Computed values

Calculations on Pb3As2Te2S4 in R-3m with DFT-HSE06 yield a calculated direct band gap of 0.61 eV, a calculated fundamental gap including spin–orbit effects of 0.42 eV and a calculated SOC-corrected minimum direct gap of 0.42 eV.
With DFT-r2SCAN, we obtain for Ra2Hf2Si3O12 in P213 a calculated direct band gap of 5.11 eV.
Calculations on ZnGeO2 in P212121 with DFT-r2SCAN yield a calculated direct band gap of 2.78 eV.
With DFT-HSE06, we obtain for Li4OsH6 in R-3c a calculated direct band gap of 4.00 eV and a calculated fundamental gap including spin–orbit effects of 3.69 eV.
Calculations on Ba2Cu2PtO6 in R-3m with DFT-r2SCAN yield a calculated direct band gap of 0.37 eV and a calculated fundamental gap including spin–orbit effects of 0.28 eV.
Calculations on Bi(HSeO3)(SeO3) in Cc with DFT-HSE06 yield a calculated direct band gap of 4.99 eV, a calculated fundamental gap including spin–orbit effects of 4.05 eV and a calculated SOC-corrected minimum direct gap of 4.24 eV.
With DFT-HSE06, we obtain for LiCa2TcN4 in Pmn21 a calculated direct band gap of 3.40 eV and a calculated fundamental gap including spin–orbit effects of 3.23 eV.
Calculations on Sm2DyErN4 in P2/m with DFT-HSE06 (remark: 4f levels left out) yield a calculated direct band gap of 0.73 eV.
With DFT-HSE06, we obtain for BaPdS2 in Cmcm a calculated direct band gap of 1.19 eV and a calculated fundamental gap including spin–orbit effects of 1.19 eV.
Calculations on FeGeOSe in Pca21 with DFT-HSE06 yield a calculated direct band gap of 2.33 eV.
With DFT-HSE06, we obtain for K4Ti2(PO4)F9 in P21/c a calculated direct band gap of 4.99 eV and a calculated fundamental gap including spin–orbit effects of 4.99 eV.
Calculations on Cs3KSnO4 in P21/c with DFT-HSE06 yield a calculated direct band gap of 4.05 eV and a calculated fundamental gap including spin–orbit effects of 4.02 eV.
With DFT-HSE06, we obtain for V3SbO9 in Cc a calculated direct band gap of 3.02 eV, a calculated fundamental gap including spin–orbit effects of 2.99 eV and a calculated SOC-corrected minimum direct gap of 3.02 eV.
Calculations on alpha-Se2Br2 with DFT-HSE06 yield a calculated direct band gap of 2.59 eV and a calculated fundamental gap including spin–orbit effects of 2.16 eV.
Calculations on BaZr(BO3)2 in R-3c with GW (G₀W₀@r²SCAN) yield a calculated direct band gap of 7.15 eV, a quasiparticle residue at the top of the valence band of 0.78, a Z(CBM) of 0.82, a calculated fundamental gap including spin–orbit effects of 7.15 eV and a calculated SOC-corrected minimum direct gap of 7.15 eV.
With DFT-HSE06, we obtain for Li6CdI8 in Fm-3m a calculated direct band gap of 3.25 eV, a calculated fundamental gap including spin–orbit effects of 2.96 eV and a calculated SOC-corrected minimum direct gap of 2.96 eV.
Calculations on BeGeP2 in I-42d with DFT-HSE06 yield a calculated direct band gap of 1.92 eV and a calculated fundamental gap including spin–orbit effects of 1.58 eV.
Calculations on RbLiTlBi in R3m with DFT-HSE06 yield a calculated direct band gap of 1.14 eV and a calculated fundamental gap including spin–orbit effects of 0.00 eV.
With DFT-r2SCAN, we obtain for K2NiF4-type Ba2SnO4 a calculated direct band gap of 3.79 eV and a calculated fundamental gap including spin–orbit effects of 3.45 eV.
Calculations on C10H22O4 in P21/c with r²SCAN+rVV10 yield a calculated direct band gap of 6.33 eV.
With DFT-HSE06, we obtain for BaMn2Bi2 in I4/mmm a calculated direct band gap of 0.89 eV.
With DFT-HSE06, we obtain for Na2NpSnSe4 in P2/m a calculated direct band gap of 0.93 eV.
Calculations on CaCoP2O7 in P21/c with DFT-HSE06 yield a calculated direct band gap of 5.02 eV.
Calculations on Rb2LiRuCl6 in P-3m1 with r²SCAN+rVV10 yield a calculated direct band gap of 0.57 eV.
Calculations on Ra2AcTaO6 in C2/m with DFT-HSE06 yield a calculated direct band gap of 5.12 eV, a calculated fundamental gap including spin–orbit effects of 4.93 eV and a calculated SOC-corrected minimum direct gap of 4.95 eV.
With DFT-HSE06, we obtain for K2Bi2SnS6 in C2/m a calculated direct band gap of 2.32 eV, a calculated fundamental gap including spin–orbit effects of 1.69 eV and a calculated SOC-corrected minimum direct gap of 1.82 eV.
Calculations on K3Pr2PmSe6 in C2/m with r²SCAN+rVV10 (remark: 4f levels left out) yield a calculated direct band gap of 2.55 eV.
With HSE06+D3, we obtain for Al5As3S3 in Cm a calculated direct band gap of 2.34 eV, a calculated fundamental gap including spin–orbit effects of 2.33 eV, a D_calc of 3.21 g/cm^3 and a decomposition energy (negative if stable) of 64 meV/atom.
With DFT-HSE06, we obtain for Na3CaIn3Cl8 in R-3m a calculated direct band gap of 3.55 eV and a calculated fundamental gap including spin–orbit effects of 3.08 eV.
With DFT-HSE06, we obtain for RhSbO4 in P21/c a calculated direct band gap of 2.49 eV, a calculated fundamental gap including spin–orbit effects of 2.41 eV and a calculated SOC-corrected minimum direct gap of 2.49 eV.
Calculations on CdInPS in R3m with DFT-HSE06 yield a calculated direct band gap of 1.53 eV.
With r²SCAN+U, we obtain for NiSnF6 in C2/m a calculated direct band gap of 4.48 eV and a calculated fundamental gap including spin–orbit effects of 4.42 eV.